Simulation summary

SrLaPd4Si4 (P4/mmm) by r²SCAN -> electrons per atom (filled shells, Si 3p) 3.0, band centre from the Fermi level (filled shells, Si 3p) -3.24 eV
Sr3Ag2 (P4/mbm, #127) by r²SCAN -> electrons per atom (filled shells, Ag 4d) 9.9, band centre from the Fermi level (filled shells, Ag 4d) -4.94 eV
Sc6In2O (Fm-3m, #225) by r²SCAN -> electrons per atom (filled shells, O 2p) 5.0, band centre from the Fermi level (filled shells, O 2p) -6.62 eV
TlH6As3O11 (C2/m, #12) by r²SCAN -> electrons per atom (filled shells, As 4s) 0.6, band centre from the valence band top (filled shells, As 4s) -9.48 eV, electrons per atom (filled shells, As 4p) 1.2, band centre from the valence band top (filled shells, As 4p) -5.29 eV, electrons per atom (filled shells, O 2p) 4.9, band centre from the valence band top (filled shells, O 2p) -2.83 eV
C9H17NO3 (P-1, #2) by r²SCAN+rVV10 -> electrons per atom (filled shells, C 2p) 2.8, band centre from the valence band top (filled shells, C 2p) -4.52 eV, electrons per atom (filled shells, H 1s) 0.7, band centre from the valence band top (filled shells, H 1s) -4.79 eV, electrons per atom (filled shells, O 2p) 4.8, band centre from the valence band top (filled shells, O 2p) -3.10 eV
CuMn2Se2S2 (F-43m, #216) by r²SCAN -> electrons per atom (filled shells, S 3p) 4.8, band centre from the Fermi level (filled shells, S 3p) -3.73 eV
Tm2Ni2Sn (P4/mbm, #127) by r²SCAN -> electrons per atom (filled shells, Tm 5d) 2.3, band centre from the Fermi level (filled shells, Tm 5d) -2.47 eV, electrons per atom (filled shells, Ni 3d) 8.9, band centre from the Fermi level (filled shells, Ni 3d) -1.82 eV, electrons per atom (filled shells, Sn 5s) 1.3, band centre from the Fermi level (filled shells, Sn 5s) -7.95 eV
V2NiPt3 (Cmmm) by r²SCAN -> electrons per atom (filled shells, V 3d) 3.8, band centre from the Fermi level (filled shells, V 3d) -2.22 eV, electrons per atom (filled shells, Ni 3d) 8.8, band centre from the Fermi level (filled shells, Ni 3d) -1.92 eV, electrons per atom (filled shells, Pt 5d) 8.9, band centre from the Fermi level (filled shells, Pt 5d) -4.28 eV